DFT results

When the (001) surface plane of monoclinic MgAg2F8 (P2_1/c, no. 14) (F (out of AgF) termination above F, Ag (out of AgF), F, F, Mg, F, F, AgF, F, F, AgF and F, from the bulk band edges) is calculated with HSE06, the surface ionization energy is 11.17 eV.
We ran M11-L on Ni4BGe (P4/mmm) and found that its DOS within ~0.2 eV of E_F is 0.491 states/eV per atom.
When orthorhombic SnGaLa4O (Cmcm, no. 63) is calculated with r2SCAN, the electron occupation of the 5d subshell per lanthanum atom is 1.9, the occupied La 5d band center relative to the Fermi level is -2.05 eV, the electron occupation of the 4f subshell per lanthanum atom is 0.2, the occupied La 4f band center relative to the Fermi level is -2.07 eV, the electron occupation of the 4s subshell per gallium atom is 1.2 and the occupied Ga 4s band center relative to the Fermi level is -5.78 eV.
When orthorhombic PtFe5 (Cmmm, no. 65) is calculated with r2SCAN (remark: metallic, and in good metals electrons carry most of the heat), the κ_e at 300 K (Wiedemann–Franz, PBEsol) is 180 W/m-K, the K/G is 2.34, the longitudinal speed of sound is 5.41 km/s, the shear-wave speed c_s is 2.82 km/s, the Debye-averaged speed of sound is 3.16 km/s, the Debye temperature (Θ_D) is 405 K and the minimum phonon thermal conductivity is 1.1 W/m-K.
When rhombohedral ordered Ga0.2In0.6Al0.2N (R3m, no. 160) (-0.75% uniaxial strain along [11-20]) is calculated with HSE06, the lattice constant a is 3.367 angstrom, the unit cell dimension c is 41.64 angstrom, the D_calc is 6.264 g cm⁻³, the average nearest-neighbor distance is 2.014 angstrom, the minimum distance from Ga to its nearest neighbors is 1.920 angstrom and the maximum first-shell bond length around gallium is 2.039 angstrom.
We ran HISS on the (010) surface plane of orthorhombic Ti2ZrSiO8 (Cmmm, no. 65) (9.7 Å film) and found that its theoretical minimum direct band gap is 3.518 eV.
When hexagonal Tb2OSeF2 (P6_3/m, no. 176) is calculated with r2SCAN, the electron effective mass for density of states calculations is 2.7 mₑ, the N_c at 300 K is 1.1e+20 cm^-3, the energy distance from the lowest conduction band to the next is 0.02 eV, the hole mass is 1.5 mₑ, the hole DOS effective mass is 5.1 mₑ and the N_v at 300 K is 2.9e+20 cm^-3.
When orthorhombic Al2MgSiP4 (Pmn2_1, no. 31) is calculated with HSE06, the theoretical minimum direct energy gap is 2.70 eV, the D_calc is 2.31 g cm⁻³ and the decomposition energy (negative if stable) is 6 meV per atom.
We ran MACE-MPA-0 (machine-learned potential) on monoclinic SnHgAg2S2Se2 (C2, no. 5) and found that its cell volume per atom is 27.3 A^3/atom.
When the (311) surface plane of cubic calcium pyrotantalate (Fd-3m, no. 227) (3 O termination above O and, on the other side, 2 O termination above Ca3Ta) is calculated with r2SCAN, the surface energy γ̄ (mean of top and bottom surfaces) is 1.99 J m⁻² and the azimuthally averaged mean surface stress (tensile > 0) is -0.2 N/m.
When rhombohedral CoI3 (R-3, no. 148) (at 6 GPa) is calculated with GLLB-SC, the theoretical minimum direct band gap is 0.860 eV.
We ran MACE-MPA-0 (machine-learned potential) on tetragonal Rb2SeCl4I2 (I4/m, no. 87) and found that its isotropic shear modulus μ (Hill approximation) is 2.82 GPa, its E_Hill is 7.49 GPa, its elastic modulus C11 is 13.91 GPa, its elastic modulus C12 is 4.36 GPa, its elastic modulus C13 is 5.34 GPa and its elastic modulus C33 is 9.26 GPa.
When tetragonal platinum monosulfide (P4_2/m, no. 84) (-4.5% uniaxial strain along [110]) is calculated with GFN1-xTB (tight binding), the lowest ω_opt(Γ) (< 0 if imaginary) is 56.68 cm-1.
We ran G₀W₀@HSE06 on monoclinic BiBa6B3S12 (P2_1/c, no. 14) (on the r2SCAN+rVV10 structure) and found that its theoretical E_gap is 4.19 eV.
When rhombohedral TaBSe (R-3m, no. 166) is calculated with HSE06+D3(BJ), the formation energy is -0.96 eV atom⁻¹.
We ran r2SCAN on monoclinic CuY4Se2S (P2/m, no. 10) and found that its interband ε_2 at 3 eV is 5.2 and its interband ε_2 at 5 eV is 5.1.
When tetragonal Rh3Mn2Mg (P4/mmm, no. 123) is calculated with r2SCAN, the reflectance (589 nm) is 57.98 %, the imaginary refractive index (589 nm) is 3.333, the real part of the complex refractive index at 193 nm is 0.864 and the imaginary refractive index (193 nm) is 1.952.
We ran HSE06 on AlNbO4 (F-43m) (on the lattice of GaNbO4) and found that its theoretical minimum direct band gap is 6.557 eV.
When electrons in Ag3(PF6)F2 (C222) is calculated with r²SCAN + spin-orbit coupling, the (PF/τ)_max (300 K) is 3.8 ×10¹⁰ W/(m K² s), the (PF/τ)_max (600 K) is 10 ×10¹⁰ W/(m K² s) and the (PF/τ)_max (900 K) is 17 ×10¹⁰ W/(m K² s).
We ran r2SCAN on tetragonal IrMgY2 (P4/mmm, no. 123) and found that its real relative permittivity (n² − k²) at 633 nm is 0.71 and its imaginary permittivity ε″ at 633 nm is 14.
When cubic Al2Ti3O (P4_132, no. 213) is calculated with r2SCAN, the D_calc is 4.35 g cm⁻³, the decomposition energy (negative if stable) is -48 meV per atom, the cohesive energy (E_coh) is 5.30 eV atom⁻¹ and the density of states at the Fermi energy is 0.37 per eV per atom.
We ran r2SCAN on tetragonal Zr4O5N2 (I4cm, no. 108) and found that its average Bader volume of Zr is 10.2 Å³, its average Bader volume of O is 12.1 Å³ and its average Bader volume of N is 14.9 Å³.
When orthorhombic Sn7Sc3 (Cmmm, no. 65) is calculated with r2SCAN, the DOS at the Fermi level is 0.36 per eV per atom.
When orthorhombic AlRh6Mn5 (Immm, no. 71) is calculated with r2SCAN, the ħω_p is 2.62 eV, the root-mean-square Fermi velocity is 2.83 ×10⁵ m/s, the product of electrical resistivity ρ and carrier mean free path λ is 21.7 ×10⁻¹⁶ Ω m², the lowest plasma frequency ω_p is 2.54 eV, the ω_p,max is 2.76 eV and the ρλ product along the best axis is 20.4 ×10⁻¹⁶ Ω m².